| Crystal | Space group | Case | Theory | Remark | Result | experimental value |
|---|---|---|---|---|---|---|
| CsCeCdSe3 | Cmcm | - | HSE06 | - | calculated band gap 3.1 eV | band gap = 2.4 eV (orthorhombic) |
| Ra2NbMoO6 | Fm-3m | - | r2SCAN | - | Curie Weiss temperature -712 K | - |
| LaY<sub>3</sub>O<sub>6</sub> | C2, #5 | Mg<sub>La</sub> center, Wyckoff position 2a at (0, 0, 0), chemical potentials most favourable to the defect | r2SCAN with HSE06 band edges | - | formation energy with Fermi level at valence band top (charge +1) 1.62 eV; formation energy with Fermi level at valence band top (charge 0) 2.35 eV; formation energy with Fermi level at valence band top (charge -1) 3.49 eV | - |
| TaNi<sub>2</sub>Te<sub>3</sub> | P2<sub>1</sub>/m, #11 | (1 0 -1) face, 2 Te termination above Te | r2SCAN+rVV10 | - | work function 4.7 eV | - |
| PrP<sub>3</sub>O<sub>9</sub> | C222<sub>1</sub>, #20 | - | r2SCAN | without LO-TO splitting | top optical phonon 1280 cm-1 | - |
| YMnGeO5 | P-1 | - | r2SCAN+U | - | gap slope with pressure -0.9 meV/GPa; calculated gap slope with log volume 0.12 eV; calculated least direct gap slope with log volume -0.21 eV; log moment slope with log volume 0.25; hydrostatic bulk modulus 141 GPa | - |
| SiGeON2 | Cmc21 | random alloy | r2SCAN | - | mean nearest neighbour distances (Si–O) 1.63 Å; mean nearest neighbour distances (Si–N) 1.73 Å; mean nearest neighbour distances (Ge–O) 1.75 Å; mean nearest neighbour distances (Ge–N) 1.82 Å | - |
| tetragonal GeP | I4mm, #107 | - | r2SCAN | - | phonon energy below which half of the resistivity at 77 K lies 18 meV | - |